Computed values

Crystal	Symmetry	Theory	Remark	Result
Heusler Ru2TiSn	Fm-3m	HSE06+D3	-	unit cell volume (Z = 4) 231.8 Å³
Mo3Ag2	C2/m	r2SCAN	-	conventional cell volume (10 atoms) 160.3 Å³; volume per atom 16.03 Å³
HgMg2SeTe2	I-4m2	PET-OMAD-S (machine-learned potential)	-	volume of the unit cell (Z = 2) 374.4 Å³; volume per atom 31.20 Å³
CdAs	Fm-3m	PBE	-	unit-cell volume 181.2 Å³; number of atoms in the cell 8
Th3N4	R-3m	r2SCAN	-	volume of the conventional unit cell (hexagonal axes) 357.0 Å³; number of atoms in the cell 21
NiCu3Al3	R3m	MACE-MPA-0 (machine-learned potential)	-	cell volume (hexagonal axes) 279.8 Å³; number of atoms in the cell 21
Y3AgIn5	P-62m	r2SCAN	-	unit cell volume 222.1 Å³; number of formula units Z 1; volume per atom 24.68 Å³
Sb(PO4)(OH)	P-1	r2SCAN	-	unit cell volume 198.6 Å³; number of formula units Z 2; volume per atom 12.41 Å³
Bi2Sn2O5	P-4m2	r2SCAN+rVV10	-	unit cell volume (9 atoms) 154.5 Å³
ZrTa4	Fmmm	SevenNet-0 (machine-learned potential)	doubtful: it relaxed to a cell whose proportions differ from the given one's by over 8%	conventional cell volume (20 atoms) 381.8 Å³
TiIr2O6	Pmn2_1	r2SCAN	-	conventional cell volume 190.4 Å³; number of atoms in the cell 18
alpha-CF4	C2/c	rVV10	-	conventional cell volume (20 atoms) 251.2 Å³; volume per atom 12.56 Å³
Ta3Cr5	P4/mmm	PET-OMat-S (machine-learned potential)	-	conventional cell volume 112.5 Å³; number of atoms in the cell 8
LaMnGe	P4/nmm	PBEsol	-	unit cell volume 122.6 Å³; number of formula units Z 2
InGaBP3	P63mc	HSE06	-	unit cell volume 227.6 Å³; number of formula units Z 2
Cs2TcBr6	Fm-3m	r2SCAN+rVV10	-	unit cell volume 1201 Å³; number of formula units Z 4